formula	symmetry	functional	refractive index at long wavelengths	electronic permittivity	refractive index at 589 nm	birefringence at long wavelengths	birefringence at 589 nm	Abbe number
rhombohedral AcScGa$_{2}$O$_{6}$	R$\bar{3}$	r2SCAN shifted to the HSE06 gap	1.87	3.49	1.90	0.010	0.011	42
trigonal RbZnCrCl$_{6}$	P312	r2SCAN+U+rVV10 shifted to the HSE06 gap	1.75	3.05	1.78	0.027	0.032	28